DFT results

DFT-r2SCAN predicts that AgGaCr4Se8 (space group F-43m) has a Pugh's ratio B/G of 2.45, a speed of longitudinal sound waves of 4.53 km s⁻¹, a shear wave velocity of 2.33 km s⁻¹, a mean sound velocity v_m of 2.61 km s⁻¹, a θ_D of 279 K and a theoretical minimum κ_L of 0.66 W m-1 K-1. DFT-r2SCAN predicts that CsCo2P2 (space group I4/mmm) (remark: metallic, and in good metals electrons carry most of the heat) has a Pugh's ratio B/G of 1.38, a speed of longitudinal sound waves of 4.82 km s⁻¹, a shear wave velocity of 2.93 km s⁻¹, a mean sound velocity v_m of 3.23 km s⁻¹, a θ_D of 357 K and a theoretical minimum κ_L of 0.82 W m-1 K-1. DFT-r2SCAN gives Ba2MoO3F4 (space group Cc) a Pugh's ratio B/G of 2.29, a speed of longitudinal sound waves of 4.39 km s⁻¹, a shear wave velocity of 2.31 km s⁻¹, a mean sound velocity v_m of 2.58 km s⁻¹, a θ_D of 307 K and a theoretical minimum κ_L of 0.80 W m-1 K-1. DFT-r2SCAN gives MnCoRuGe (space group F-43m) (remark: metallic, and in good metals electrons carry most of the heat) a Pugh's ratio B/G of 2.14, a speed of longitudinal sound waves of 5.84 km s⁻¹, a shear wave velocity of 3.13 km s⁻¹, a mean sound velocity v_m of 3.50 km s⁻¹, a θ_D of 446 K and a theoretical minimum κ_L of 1.2 W m-1 K-1. DFT-r2SCAN predicts that TiZn6Al (space group Cmmm) (remark: metallic, and in good metals electrons carry most of the heat) has a Pugh's ratio B/G of 2.03, a speed of longitudinal sound waves of 4.90 km s⁻¹, a shear wave velocity of 2.67 km s⁻¹, a mean sound velocity v_m of 2.98 km s⁻¹, a θ_D of 362 K and a theoretical minimum κ_L of 0.95 W m-1 K-1. DFT-r2SCAN predicts that SrCeN2 (space group R-3m) has a Pugh's ratio B/G of 1.95, a speed of longitudinal sound waves of 5.81 km s⁻¹, a shear wave velocity of 3.21 km s⁻¹, a mean sound velocity v_m of 3.57 km s⁻¹, a θ_D of 413 K and a theoretical minimum κ_L of 1.0 W m-1 K-1. DFT-r2SCAN predicts that Y5RhSe4 (space group I4/mmm) (remark: metallic, and in good metals electrons carry most of the heat) has a Pugh's ratio B/G of 1.86, a speed of longitudinal sound waves of 4.79 km s⁻¹, a shear wave velocity of 2.68 km s⁻¹, a mean sound velocity v_m of 2.99 km s⁻¹, a θ_D of 309 K and a theoretical minimum κ_L of 0.68 W m-1 K-1. DFT-r2SCAN gives Ir2Al9 (space group P2_1/c) (remark: metallic, and in good metals electrons carry most of the heat) a Pugh's ratio B/G of 1.52, a speed of longitudinal sound waves of 6.29 km s⁻¹, a shear wave velocity of 3.72 km s⁻¹, a mean sound velocity v_m of 4.12 km s⁻¹, a θ_D of 486 K and a theoretical minimum κ_L of 1.2 W m-1 K-1.